## Pt2Rh9Cr (space group P4/mmm)
DFT-r2SCAN results
plasma frequency: 6.68 eV
rms Fermi velocity: 4.37 ×10⁵ m/s
resistivity times mean free path: 5.33 ×10⁻¹⁶ Ω m²
lowest plasma frequency: 5.99 eV
highest plasma frequency: 7.00 eV
resistivity times mean free path along best axis: 4.88 ×10⁻¹⁶ Ω m²

## Ni9La2Ba (space group R-3m)
DFT-r2SCAN results
plasma frequency: 2.23 eV
rms Fermi velocity: 2.24 ×10⁵ m/s
resistivity times mean free path: 24.3 ×10⁻¹⁶ Ω m²
lowest plasma frequency: 1.76 eV
highest plasma frequency: 2.43 eV
resistivity times mean free path along best axis: 21.5 ×10⁻¹⁶ Ω m²